Within r2SCAN meta-GGA, NbP₈V (space group No. 5) is found to have a cell volume V (Z = 2) of 331.3 Å³ and a volume per atom of 16.56 Å³. Within EAM (force field), Co₁₀CuPd (space group No. 187) is found to have a unit cell volume of 139.0 Å³ and a number of formula units Z of 1. Pb2CN2Br2 (space group C2/m) was studied in r2SCAN meta-GGA, where its unit cell volume (14 atoms) equals 328.3 Å³ and its volume per atom equals 23.45 Å³. Within PET-OMAD-S (machine-learned potential), GaNbPt (space group No. 216) is found to have a cell volume of 216.3 Å³, a number of formula units Z of 4 and a volume per atom of 18.03 Å³. AgScSe₃Zn (space group No. 8) was studied in r2SCAN+D3(BJ), where its volume of the conventional unit cell equals 306.2 Å³ and its number of formula units Z equals 2. Ti4C3O (space group Cmmm) was studied in GGA-PBEsol, where its volume of the conventional unit cell (Z = 2) equals 156.7 Å³. Cl₃HgLi (space group No. 221) was studied in r2SCAN meta-GGA, where its volume of the unit cell (5 atoms) equals 144.6 Å³. AlGaInSSe₂ (space group No. 8) was studied in PET-OMat-S+D3(BJ) (machine-learned potential), where its cell volume equals 599.7 Å³ and its number of atoms in the cell equals 24.